Computed values

- orthorhombic IrYSi2 (Immm, orthorhombic): r2SCAN G-modulus 74.0 GPa, modulus of elasticity 190 GPa, ν 0.29, density ρ 7.91 g/cm^3, bulk modulus (K) 148 GPa, universal anisotropic index 0.39
- rhombohedral HfMgBi2O6 (R3, rhombohedral): r2SCAN B/G ratio 2.32, vl 3.96 km/s, shear sound velocity 2.07 km/s, Debye-averaged speed of sound 2.31 km/s, Debye temperature (ΘD) 289 K, minimum lattice thermal conductivity 0.79 W m⁻¹ K⁻¹
- monoclinic Al2CaBa2As4 (C2/m, monoclinic), point defect H(i), at the chemical potential limit most favorable to the defect: r2SCAN+rVV10 with HSE06 band edges defect formation energy at the valence band maximum (q = +1) 0.68 eV, defect formation energy at the valence band maximum (q = -1) 1.84 eV
- CeEuO2Br2 (P4mm): r2SCAN+rVV10 electron occupation of the 5d subshell per cerium atom 1.4, band center ε_5d − EF of occupied Ce states -4.46 eV, electron occupation of the 4f subshell per cerium atom 1.0, electron occupation of the 5d subshell per europium atom 1.1, band center ε_5d − EF of occupied Eu states -4.15 eV
- tetragonal Cu2YGe2 (I4/mmm, tetragonal), neutral point defect V(Y), under yttrium-rich conditions: r2SCAN E_form 4.04 eV
- tetragonal Ga2Cu2La (P4/nmm, tetragonal): r2SCAN reflectance at a wavelength of 450 nm 48 %, reflectance at a wavelength of 550 nm 53 %, reflectance at a wavelength of 633 nm 59 %, reflectance at a wavelength of 650 nm 62 %
- trigonal LiRbGeF6 (P312, trigonal), +1.2% [0001]/[1-100] shear strain: HSE06+BSE binding energy of the lowest zero-momentum exciton 3.098 eV, E_opt (first bright exciton) 6.540 eV, index of refraction at 589 nm (excitons included) 1.439
- niobium nitride (100)/1L-GaSe: r2SCAN+rVV10 with HSE06 band edges (remark: this method failed a lab check: a barrier's change between two contacts, against spectra) Schottky barrier Φn 0.320 eV, Schottky barrier Φp 2.67 eV
- tetragonal Ni9Si2Sb (P4/mmm, tetragonal), point defect Co(Ni) (site 2 of 4), 11.1% Co substitution: HSE06 density of states N(E) averaged over approximately EF ± 0.4 eV 0.350 states/eV per atom
- tetragonal SnInRh (I4/mmm, tetragonal): HSE06 computed band gap 0.00 eV
- rhombohedral LiSiB3 (R-3m, rhombohedral): r2SCAN computed smallest direct gap 2.65 eV
- LiRu2Si (Fm-3m): WC density of states N(E) averaged over approximately EF ± 0.2 eV 0.954 states/eV per atom, average Fermi velocity 5.297 10⁵ m/s
- monoclinic Eu3Se2O6Cl2 (C2, monoclinic): r2SCAN hull distance 54 meV per atom, crystal binding energy relative to isolated atoms 4.60 eV atom⁻¹, density ρ 5.43 g/cm^3
- pseudobrookite Ti2MgO5, point defect Ni(Mg): r2SCAN with HSE06 band edges (+3/+2) charge transition level above the VBM 0.44 eV, (+3/+2) charge transition level below the CBM 4.04 eV, (+2/+1) charge transition level above the VBM 1.01 eV, (+2/+1) charge transition level below the CBM 3.47 eV, (+1/0) charge transition level above the VBM 1.76 eV, (+1/0) charge transition level below the CBM 2.72 eV
- tetragonal PdNi3Ca2Ge4 (P-4m2, tetragonal): r2SCAN orbital-resolved DOS at EF for Ca 3d (eV⁻¹ per Ca atom) 0.36, orbital-resolved DOS at EF for Ni 3d (eV⁻¹ per Ni atom) 0.58, orbital-resolved DOS at EF for Pd 4d (eV⁻¹ per Pd atom) 0.38, orbital-resolved DOS at EF for Ge 4s (eV⁻¹ per Ge atom) 0.038, orbital-resolved DOS at EF for Ge 4p (eV⁻¹ per Ge atom) 0.44
- monoclinic IrAgF6 (C2/m, monoclinic): r2SCAN Néel transition temperature 20 K, mean-field ordering temperature 25 K, θCW -4.0 K, bandwidth of spin-wave excitations 8.4 meV, spin-wave velocity along the fastest direction 2.8 km/s, min. magnon speed 1.9 km/s